First-principles data

- Ni3P (space group I-4), (101) surface, ending in P over Ni: DFT-r2SCAN electron work function 4.96 eV
- Ru2AlSn (space group Fm-3m), (111) surface, ending in half a plane of Ru over Sn: DFT-r2SCAN electron work function 4.60 eV
- Zr₃Pd₄(145̄0) slab (space group R3̄): r2SCAN+rVV10 electron work function 4.09 eV
- Ti₄CN₃(011̄5) slab (space group R3̄m), top layer Ti, then N, Ti and C: DFT-r2SCAN electron work function 3.27 eV